{"compound": "PdBa2O4", "space_group": "I4/mmm", "method": "r2SCAN meta-GGA", "hull distance [meV atom⁻¹]": 46, "crystal binding energy relative to isolated atoms [eV/atom]": 4.77, "density of states at the Fermi level [per eV per atom]": 0.53, "γ_band [mJ/(mol K²)]": 8.68, "crystallographic density D_x [g/cm^3]": 6.78}
{"compound": "ordered HfIrCoIn0.5Ga0.5", "space_group": "P-4m2", "method": "PBEsol+DMFT", "Sommerfeld coefficient γ [mJ/(mol K²)]": 12.092}
{"compound": "GaHgDy", "space_group": "P6_3mc", "method": "r2SCAN, harmonic", "r2SCAN first phonon gap ω_top/ω_bottom (no gap = 1)": 1.22, "r2SCAN zero-point vibrational energy [meV atom⁻¹]": 20.5, "r²SCAN-calculated S_vib at 298 K [J/(mol K)]": 130.5}
{"compound": "AlFe2B2 MAB phase", "method": "PBEsol+DMFT", "Sommerfeld coefficient γ [mJ/(mol K²)]": 26.605}
{"compound": "SnFeZr", "space_group": "P-62m", "method": "r2SCAN meta-GGA", "hull distance [meV atom⁻¹]": 142, "crystal binding energy relative to isolated atoms [eV/atom]": 4.79, "density of states at the Fermi level [per eV per atom]": 0.44, "γ_band [mJ/(mol K²)]": 3.15, "crystallographic density D_x [g/cm^3]": 8.08, "ΔE_f with SOC [eV/atom]": -0.256}
{"compound": "MnMg14Y", "space_group": "P-6m2", "method": "r2SCAN meta-GGA", "hull distance [meV atom⁻¹]": 55, "crystal binding energy relative to isolated atoms [eV/atom]": 1.93, "density of states at the Fermi level [per eV per atom]": 0.45, "γ_band [mJ/(mol K²)]": 16.8, "crystallographic density D_x [g/cm^3]": 2.19}
{"compound": "Ga4Cu2Li", "space_group": "P4/mmm", "method": "r2SCAN, harmonic", "r2SCAN first phonon gap ω_top/ω_bottom (no gap = 1)": 1.59, "r2SCAN zero-point vibrational energy [meV atom⁻¹]": 31.7, "r²SCAN-calculated S_vib at 298 K [J/(mol K)]": 242.2}
{"compound": "In7Co2Zr3", "space_group": "Cmmm", "method": "r2SCAN meta-GGA", "hull distance [meV atom⁻¹]": 122, "crystal binding energy relative to isolated atoms [eV/atom]": 3.81, "density of states at the Fermi level [per eV per atom]": 0.48, "γ_band [mJ/(mol K²)]": 13.4, "crystallographic density D_x [g/cm^3]": 7.92}
{"compound": "Pt2CoRh6", "space_group": "C2/m", "method": "PBEsol+DMFT", "Sommerfeld coefficient γ [mJ/(mol K²)]": 57.942}
{"compound": "Hf3SiC", "space_group": "Cmcm", "method": "r2SCAN meta-GGA", "hull distance [meV atom⁻¹]": 40, "crystal binding energy relative to isolated atoms [eV/atom]": 7.14, "density of states at the Fermi level [per eV per atom]": 0.47, "γ_band [mJ/(mol K²)]": 5.60, "crystallographic density D_x [g/cm^3]": 11.65, "ΔE_f with SOC [eV/atom]": -0.873}
{"compound": "a-Ag13P9Te73Se5", "method": "r2SCAN+rVV10", "remark": "a learned potential made the glass", "vibrational contribution to the entropy at room temperature [k_B per atom]": 5.91, "zero-point vibrational energy [meV atom⁻¹]": 19.0}
{"compound": "Pd4PtTe", "space_group": "C2/m", "method": "PBEsol+DMFT", "Sommerfeld coefficient γ [mJ/(mol K²)]": 10.728}
{"compound": "PdGa", "space_group": "P213", "method": "r2SCAN, harmonic", "r2SCAN first phonon gap ω_top/ω_bottom (no gap = 1)": 1, "r2SCAN zero-point vibrational energy [meV atom⁻¹]": 26.5, "r²SCAN-calculated S_vib at 298 K [J/(mol K)]": 73.2}
{"compound": "Fe51Co34Zr15 amorphous alloy", "method": "r2SCAN meta-GGA", "remark": "a learned potential made the glass", "vibrational contribution to the entropy at room temperature [k_B per atom]": 3.72, "zero-point vibrational energy [meV atom⁻¹]": 34.5}
{"compound": "Co2Eu3H12", "space_group": "P-3m1", "method": "r2SCAN meta-GGA", "hull distance [meV atom⁻¹]": 0.0, "crystal binding energy relative to isolated atoms [eV/atom]": 3.10, "density of states at the Fermi level [per eV per atom]": 0.32, "γ_band [mJ/(mol K²)]": 12.9, "crystallographic density D_x [g/cm^3]": 5.75}
{"compound": "SnRh", "space_group": "P6_3/mmc", "method": "DFT (PBEsol)", "lowest optical phonon frequency at Γ (imaginary shown as negative) [1/cm]": 146.9, "directionally averaged linear coefficient of thermal expansion (CTE) at room temperature [×10⁻⁶ K⁻¹]": 6.314, "average Grüneisen parameter at room temperature": 1.332, "Cp (300 K) [J/(mol K)]": 48.70, "S_298.15 [J/(mol K)]": 76.02}